{"compound": "LiLuW2O8", "space_group": "P2/c", "method": "r2SCAN", "gap slope with pressure [meV/GPa]": -4.5, "calculated gap slope with log volume [eV]": 0.45, "calculated least direct gap slope with log volume [eV]": -0.46, "hydrostatic bulk modulus [GPa]": 101}
{"compound": "Na3Fe2S4", "space_group": "Pnma, orthorhombic", "method": "r2SCAN", "gap slope with pressure [meV/GPa]": -27.5, "calculated gap slope with log volume [eV]": 0.73, "calculated least direct gap slope with log volume [eV]": 0.22, "log moment slope with log volume": 0.17, "hydrostatic bulk modulus [GPa]": 26.5}
{"compound": "BaSnOTe", "space_group": "Pnma, orthorhombic", "method": "r2SCAN+rVV10", "gap slope with pressure [meV/GPa]": 17.2, "calculated gap slope with log volume [eV]": -0.60, "calculated least direct gap slope with log volume [eV]": -0.60, "hydrostatic bulk modulus [GPa]": 34.9}
{"compound": "BiScIn2O6", "space_group": "R3, rhombohedral", "method": "r2SCAN", "gap slope with pressure [meV/GPa]": 27.2, "calculated gap slope with log volume [eV]": -4.16, "hydrostatic bulk modulus [GPa]": 153}
{"compound": "cesium pertechnetate", "space_group": "Pnma, orthorhombic", "method": "r2SCAN", "gap slope with pressure [meV/GPa]": 8.5, "calculated gap slope with log volume [eV]": -0.13, "calculated least direct gap slope with log volume [eV]": -0.12, "hydrostatic bulk modulus [GPa]": 15.6}
{"compound": "lead zirconate", "space_group": "R-3, rhombohedral", "method": "r2SCAN+rVV10", "gap slope with pressure [meV/GPa]": -4.0, "calculated gap slope with log volume [eV]": 0.10, "hydrostatic bulk modulus [GPa]": 25.9, "lab value": "PbZrO3 (orthorhombic perovskite, Pbam): bulk modulus 154 GPa"}
{"compound": "fairfieldite (Ca2Mn(PO4)2·2H2O)", "method": "r2SCAN+U", "gap slope with pressure [meV/GPa]": 20.0, "calculated gap slope with log volume [eV]": -1.68, "calculated least direct gap slope with log volume [eV]": -1.59, "log moment slope with log volume": 0.01, "hydrostatic bulk modulus [GPa]": 84.0}
{"compound": "rhombohedral neodymium oxyfluoride", "method": "r2SCAN", "remark": "4f levels left out", "gap slope with pressure [meV/GPa]": 11.1, "calculated gap slope with log volume [eV]": -1.49, "calculated least direct gap slope with log volume [eV]": -1.49, "hydrostatic bulk modulus [GPa]": 133}
{"compound": "GaZrBr7", "space_group": "Pc", "method": "r2SCAN+rVV10", "gap slope with pressure [meV/GPa]": -113, "calculated gap slope with log volume [eV]": 1.03, "calculated least direct gap slope with log volume [eV]": 1.03, "hydrostatic bulk modulus [GPa]": 9.1}
{"compound": "BiCdSe2I", "space_group": "C2/m, monoclinic", "method": "r2SCAN+rVV10", "gap slope with pressure [meV/GPa]": 32.7, "calculated gap slope with log volume [eV]": -1.19, "calculated least direct gap slope with log volume [eV]": -1.38, "hydrostatic bulk modulus [GPa]": 36.4}
{"compound": "TlC3H2S", "space_group": "P-1", "method": "r2SCAN", "gap slope with pressure [meV/GPa]": -45.4, "calculated gap slope with log volume [eV]": 0.76, "calculated least direct gap slope with log volume [eV]": 0.30, "hydrostatic bulk modulus [GPa]": 16.8}
{"compound": "Sr2P6O17", "space_group": "P2_1, monoclinic", "method": "r2SCAN", "gap slope with pressure [meV/GPa]": 58.1, "calculated gap slope with log volume [eV]": -1.79, "calculated least direct gap slope with log volume [eV]": -1.68, "hydrostatic bulk modulus [GPa]": 30.7}
{"compound": "CsDyS2", "space_group": "P6_3/mmc, hexagonal", "method": "r2SCAN+rVV10", "remark": "4f levels left out", "gap slope with pressure [meV/GPa]": -38.4, "calculated gap slope with log volume [eV]": 1.85, "hydrostatic bulk modulus [GPa]": 48.1}
{"compound": "SrPbSiO4", "space_group": "P2_12_12_1, orthorhombic", "method": "r2SCAN", "gap slope with pressure [meV/GPa]": -11.1, "calculated gap slope with log volume [eV]": 0.79, "calculated least direct gap slope with log volume [eV]": -0.38, "hydrostatic bulk modulus [GPa]": 71.4}
{"compound": "strontium stannate", "space_group": "P4/mbm, tetragonal", "method": "r2SCAN", "gap slope with pressure [meV/GPa]": 72.9, "calculated gap slope with log volume [eV]": -11.8, "calculated least direct gap slope with log volume [eV]": -11.4, "hydrostatic bulk modulus [GPa]": 162}
{"compound": "beta-LiErO2", "method": "r2SCAN", "remark": "4f levels left out", "gap slope with pressure [meV/GPa]": 66.6, "calculated gap slope with log volume [eV]": -7.07, "calculated least direct gap slope with log volume [eV]": -6.96, "hydrostatic bulk modulus [GPa]": 106}